Calculated properties

Cu₅Si₂S (C2/m) by DFT (r2SCAN) => volumetric mass density 6.15 g/cm³, energy relative to the most stable decomposition products 68 meV/atom, cohesive energy 4.11 eV/atom, electronic density of states at the Fermi level N(E_F) 0.23 per eV per atom
Sc-Mn compound ScMn₂ (Cmcm) by DFT (r2SCAN) => volumetric mass density 4.95 g/cm³, energy relative to the most stable decomposition products 7 meV/atom, cohesive energy 3.62 eV/atom, electronic density of states at the Fermi level N(E_F) 0.60 per eV per atom
Ba₂Sb₂Te₅ (Pnnm) by DFT (r2SCAN) => volumetric mass density 5.63 g/cm³, energy relative to the most stable decomposition products 4 meV/atom, cohesive energy 3.29 eV/atom
tungsten iron carbide WFe₃C (P4/mmm) by DFT (r2SCAN) => volumetric mass density 10.48 g/cm³, energy relative to the most stable decomposition products 177 meV/atom, cohesive energy 5.81 eV/atom, electronic density of states at the Fermi level N(E_F) 0.31 per eV per atom
ScAg2Sn (Cmcm) by DFT (r2SCAN) => volumetric mass density 7.68 g/cm³, energy relative to the most stable decomposition products 34 meV/atom, cohesive energy 3.60 eV/atom, electronic density of states at the Fermi level N(E_F) 0.29 per eV per atom
BiAlO3 (R3m) by DFT (r2SCAN) => volumetric mass density 8.42 g/cm³, energy relative to the most stable decomposition products 55 meV/atom, cohesive energy 5.13 eV/atom [measured: BiAlO3 (perovskite, R3c): density 8.201 g/cm³ (from unit-cell volume)]
amorphous Sb24Se28Te28S20 by r²SCAN+rVV10 (remark: a learned potential made the glass) => specific mass 5.02 g/cm³
yttrium tungsten oxide YWO₄ (Cmmm) by r²SCAN+U => volumetric mass density 7.13 g/cm³
Ca₂PF (R3̄m) by DFT (r2SCAN) => volumetric mass density 2.59 g/cm³, energy relative to the most stable decomposition products 214 meV/atom, cohesive energy 4.33 eV/atom
Sb₂SiS₅ (P1̄) by r²SCAN+rVV10 => volumetric mass density 3.49 g/cm³, energy relative to the most stable decomposition products 32 meV/atom, cohesive energy 3.67 eV/atom
amorphous ZnO–Ga₂O₃–In₂O₃ (78 mol% ZnO, 18.9 mol% Ga₂O₃, 3 mol% In₂O₃) by r²SCAN+rVV10 (remark: a learned potential made the glass) => gravimetric density 5.490 g/cm³, E 98.788 GPa, mean cationic coordination number ⟨CN⟩ 4.276, average distance between bonded atoms 1.955 angstrom, formation energy per atom -1.718 eV/atom
La2CuGe3 (P-6m2) by DFT (r2SCAN) => volumetric mass density 6.75 g/cm³, energy relative to the most stable decomposition products 72 meV/atom, cohesive energy 4.65 eV/atom, electronic density of states at the Fermi level N(E_F) 0.37 per eV per atom